Within r²SCAN with independent particles and HSE06's gap, at long wavelengths, silver zinc indium telluride (AgZn<sub>2</sub>InTe<sub>4</sub>) [I-42m] is found to have a static birefringence Δn (IPA) of 0.005 and an independent-particle refractive index in the long-wavelength limit of 2.84.